Calculated properties

At the HSE06+D3 level, In₃AlS₆ [Cm] (at 2 GPa) shows a longest distance from S to its first shell of neighbours of 2.903 Å and a change in volume of -5.664 %.
At the HSE level, Zn₃STe₂ [C222] shows a longest distance from S to its first shell of neighbours of 2.464 Å.
At the r2SCAN+D3(BJ) level, C₂₄H₁₂Cl₄N₄O₂S₈ [P-1] shows a longest distance from S to its first shell of neighbours of 1.746 Å.
According to HSE06+D3, sulfur dioxide (SO₂) [Aea2] (at 3 GPa) has a longest distance from S to its first shell of neighbours of 1.423 Å and a change in volume of -19.60 %.